DFT results

With PET-OMat-S (machine-learned potential), we obtain for Cu3Ni3Sn2 (space group Fmmm) (-1.5% (100) biaxial strain) a lowest optical phonon at the zone centre (negative if imaginary) of 69.91 cm⁻¹. Calculations on Ag2MgSiS4 (space group I-42m) with HSE06 yield a theoretical least direct gap of 2.72 eV. Calculations on RbHoO2 (space group R-3m) with HSE06 (remark: 4f levels left out) yield a theoretical least direct gap of 5.30 eV. With r2SCAN, we obtain for Mn8Si (space group P21/m) a net magnetic moment of 0.1 μB per atom.